Ti5MoRh4 in P4/mmm was studied in GGA-PBEsol, where its volume of the conventional unit cell equals 146.2 Å³ and its number of atoms in the cell equals 10. Within r²SCAN+U, Ba3CuFe2O9 in C2/m is found to have a volume of the conventional unit cell of 378.3 Å³ and a number of atoms in the cell of 30.